Simulation summary

In₂Ga₄PSbAs₄ in Pm, no. 6 / LDA / conventional cell volume (Z = 1): 293.2 Å³ / volume per atom: 24.43 Å³
BaPb₃V₄O₁₂ in R3̄, no. 148 / PBE+U / unit cell volume (hexagonal axes): 745.2 Å³ / number of atoms in the cell: 60
K₂TeBr₄ in I4/mmm, no. 139 / PBEsol / volume of the conventional unit cell (14 atoms): 491.5 Å³
Hf8V3CrIr4 in Pm-3m / PBEsol / volume of the conventional unit cell: 268.1 Å³ / number of formula units Z: 1
BaIr2Tl5 in Immm / MACE-MPA-0 (machine-learned potential) / unit-cell volume (Z = 2): 430.0 Å³
BaC₂ in C2/c, no. 15 / PET-OMat-S (machine-learned potential) / volume of the unit cell (Z = 4): 286.3 Å³
Te3O4 in Pmmm / PBE+D3(BJ) / unit cell volume (14 atoms): 301.8 Å³
Sc4CS3 in Cmmm / HSE06 / unit-cell volume (Z = 2): 261.9 Å³
CaNiGe in P4/nmm, no. 129 / HSE06 / unit cell volume: 116.7 Å³ / number of formula units Z: 2
Na₂PdI₆ in R3̄, no. 148 / PET-MAD-S 1.6+D3(BJ) (machine-learned potential) / unit cell volume (hexagonal axes): 908.7 Å³ / number of formula units Z: 3 / volume per atom: 33.66 Å³
Mg₂ScO₃ in P3̄m1, no. 164 / r²SCAN / unit cell volume (6 atoms): 59.46 Å³
Zr₃PdAu₅Al₃ in Imm2, no. 44 / EAM (force field) / cell volume: 459.5 Å³ / number of formula units Z: 2 / volume per atom: 19.15 Å³